Simulation summary

[r²SCAN+rVV10 with HSE06 band edges] tetragonal BaTiO3(110) with an orthorhombic MoO3(100) overlayer: valence band offset ΔEv (positive if lower in the substrate) = -2.35 eV, conduction band offset ΔEc (positive if lower in the substrate) = -2.43 eV
[r²SCAN+rVV10 with HSE06 band edges] F-43m GaN(110) on F-43m BeTe(110): valence band offset ΔEv (positive if lower in the substrate) = -2.48 eV, conduction band offset ΔEc (positive if lower in the substrate) = -1.86 eV
[r²SCAN+rVV10 with HSE06 band edges] Pmc21 AlInN2(010) [wurtzite (10-10)] on Cm ScAl3N4(010) [wurtzite (11-20)]: valence band offset ΔEv (positive if lower in the substrate) = 0.204 eV, conduction band offset ΔEc (positive if lower in the substrate) = -2.32 eV
[r²SCAN+rVV10 with HSE06 band edges] tetragonal CuAlS2(110) with a cubic BeSe(110) overlayer: valence band offset ΔEv (positive if lower in the substrate) = -0.134 eV, conduction band offset ΔEc (positive if lower in the substrate) = 0.0667 eV
[r²SCAN+rVV10 with HSE06 band edges] hexagonal CdSe(11-20) with a monoclinic SrGeO3(10-1) overlayer, lattice match 2: valence band offset ΔEv (positive if lower in the substrate) = -2.63 eV, conduction band offset ΔEc (positive if lower in the substrate) = 1.19 eV
[r²SCAN+rVV10 with HSE06 band edges] rhombohedral Bi2GeTe4(0001) with a rhombohedral Ga2O3(0001) overlayer: valence band offset ΔEv (positive if lower in the substrate) = -2.16 eV, conduction band offset ΔEc (positive if lower in the substrate) = 2.13 eV
[r²SCAN+rVV10 with HSE06 band edges] Pnma MoO3(100) on Pa-3 RuSe2(100): valence band offset ΔEv (positive if lower in the substrate) = -1.58 eV, conduction band offset ΔEc (positive if lower in the substrate) = 0.394 eV
[r²SCAN+rVV10 with HSE06 band edges] hexagonal MoS2(0001) with an orthorhombic Bi2SiO5(110) overlayer: valence band offset ΔEv (positive if lower in the substrate) = -0.600 eV, conduction band offset ΔEc (positive if lower in the substrate) = 1.69 eV
[r²SCAN+rVV10 with HSE06 band edges] triclinic Nb2Se9(010) with a monoclinic Ga2O3(100) overlayer: valence band offset ΔEv (positive if lower in the substrate) = -1.88 eV, conduction band offset ΔEc (positive if lower in the substrate) = 0.795 eV
[r²SCAN+rVV10 with HSE06 band edges] tetragonal BaTiO3(100) with a cubic SnF3(100) overlayer: valence band offset ΔEv (positive if lower in the substrate) = 1.24 eV, conduction band offset ΔEc (positive if lower in the substrate) = 1.92 eV
[r²SCAN+rVV10] tetragonal AlGaAs2(112) [zincblende (110)] with a tetragonal ZnSnP2(110) overlayer, lattice match 3 (remark: not checked against measurements): valence band offset ΔEv (positive if lower in the substrate) = -0.02 eV, conduction band offset ΔEc (positive if lower in the substrate) = -0.10 eV
[r²SCAN+rVV10 with HSE06 band edges] cubic ZnS(110) with an orthorhombic BiVO4(010) overlayer: valence band offset ΔEv (positive if lower in the substrate) = -1.66 eV, conduction band offset ΔEc (positive if lower in the substrate) = -1.51 eV
[r²SCAN+rVV10 with HSE06 band edges] cubic ZnGa2O4(110) with an orthorhombic CrSBr(001) overlayer: valence band offset ΔEv (positive if lower in the substrate) = 1.45 eV, conduction band offset ΔEc (positive if lower in the substrate) = -1.23 eV
[r²SCAN+rVV10 with HSE06 band edges] I-42m Cu2CdSnTe4(101) on R-3m RbErO2(0001) (remark: 4f levels left out): valence band offset ΔEv (positive if lower in the substrate) = 0.51 eV, conduction band offset ΔEc (positive if lower in the substrate) = -4.07 eV
[r²SCAN+rVV10 with HSE06 band edges] triclinic HfZrO4(001) [baddeleyite (001)] with a cubic GaP(110) overlayer: valence band offset ΔEv (positive if lower in the substrate) = 2.41 eV, conduction band offset ΔEc (positive if lower in the substrate) = -0.75 eV
[r²SCAN+rVV10 with HSE06 band edges] Pbcn CaNb2O6(110) on P4/nmm CaHCl(001): valence band offset ΔEv (positive if lower in the substrate) = -1.42 eV, conduction band offset ΔEc (positive if lower in the substrate) = -1.06 eV
[r²SCAN+rVV10 with HSE06 band edges] anti-bixbyite Mg3P2(110) with a cubic ZrO2(110) overlayer: valence band offset ΔEv (positive if lower in the substrate) = -2.77 eV, conduction band offset ΔEc (positive if lower in the substrate) = 0.00 eV
[r²SCAN+rVV10 with HSE06 band edges] tetragonal XeF2(101) with a monoclinic GaTe(20-1) overlayer: valence band offset ΔEv (positive if lower in the substrate) = 3.08 eV, conduction band offset ΔEc (positive if lower in the substrate) = 0.86 eV
[r²SCAN+rVV10 with HSE06 band edges] P3121 Te(10-10) on P42/nmc ZrO2(001): valence band offset ΔEv (positive if lower in the substrate) = 3.67 eV, conduction band offset ΔEc (positive if lower in the substrate) = -1.62 eV
[r²SCAN+rVV10 with HSE06 band edges] rhombohedral Ca2AsI(10-14) with an orthorhombic ScAlN2(100) [wurtzite (11-20)] overlayer: valence band offset ΔEv (positive if lower in the substrate) = -2.09 eV, conduction band offset ΔEc (positive if lower in the substrate) = 0.02 eV
[r²SCAN+rVV10 with HSE06 band edges] zircon-type HfSiO4(100) with a cubic GaSb(110) overlayer: valence band offset ΔEv (positive if lower in the substrate) = 4.61 eV, conduction band offset ΔEc (positive if lower in the substrate) = -2.07 eV
[r²SCAN+rVV10 with HSE06 band edges] cubic CaO(100) with an orthorhombic MoO3(100) overlayer: valence band offset ΔEv (positive if lower in the substrate) = -1.73 eV, conduction band offset ΔEc (positive if lower in the substrate) = -3.84 eV
[r²SCAN+rVV10 with HSE06 band edges] F-43m InSb(110) on F-43m CdTe(110): valence band offset ΔEv (positive if lower in the substrate) = 0.74 eV; vs measured: the interface of InSb with CdTe: valence band offset = 0.87 eV (in size, (100) face, room temperature deposit, not ordered, abrupt interface, soft X-ray photoemission)
[r²SCAN+rVV10 with HSE06 band edges] orthorhombic LiB3O5(100) with a rocksaline MgMoN2(0001) overlayer: valence band offset ΔEv (positive if lower in the substrate) = 6.03 eV, conduction band offset ΔEc (positive if lower in the substrate) = -1.11 eV
[r²SCAN+rVV10 with HSE06 band edges] chalcopyrite AgInTe2(110) with an orthorhombic LiC(101) overlayer: valence band offset ΔEv (positive if lower in the substrate) = -2.69 eV, conduction band offset ΔEc (positive if lower in the substrate) = 1.16 eV
[r²SCAN+rVV10 with HSE06 band edges] tetragonal Na2HgO2(001) with a cubic CsF(100) overlayer: valence band offset ΔEv (positive if lower in the substrate) = -2.72 eV, conduction band offset ΔEc (positive if lower in the substrate) = 1.83 eV
[r²SCAN+rVV10 with HSE06 band edges] I-42m Ag2ZnSnS4(001) on C2/c Bi2Se3O10(100): valence band offset ΔEv (positive if lower in the substrate) = 3.05 eV
[r²SCAN+rVV10 with HSE06 band edges] Pnnm OsP2(010) on F-43m AlP(111)A: valence band offset ΔEv (positive if lower in the substrate) = -0.05 eV, conduction band offset ΔEc (positive if lower in the substrate) = -0.93 eV
[r²SCAN+rVV10 with HSE06 band edges] P21 Te2O5(100) on P63/mmc BaAgP(0001): valence band offset ΔEv (positive if lower in the substrate) = -1.39 eV, conduction band offset ΔEc (positive if lower in the substrate) = 1.21 eV
[r²SCAN+rVV10 with HSE06 band edges] P43212 ZnP2(001) on F-43m ZnSe(100): valence band offset ΔEv (positive if lower in the substrate) = 0.124 eV, conduction band offset ΔEc (positive if lower in the substrate) = -0.0929 eV
[r²SCAN+rVV10 with HSE06 band edges] cubic GaAs(100) with a tetragonal PrOCl(001) overlayer (remark: 4f levels left out): valence band offset ΔEv (positive if lower in the substrate) = -3.20 eV, conduction band offset ΔEc (positive if lower in the substrate) = 1.39 eV
[r²SCAN+rVV10 with dielectric-dependent hybrid r²SCAN band edges] tetragonal AlGaAs2(112) [zincblende (110)] with a tetragonal InGaP2(100) [zincblende (110)] overlayer, lattice match 4 (remark: not checked against measurements): valence band offset ΔEv (positive if lower in the substrate) = -0.08 eV, conduction band offset ΔEc (positive if lower in the substrate) = -0.03 eV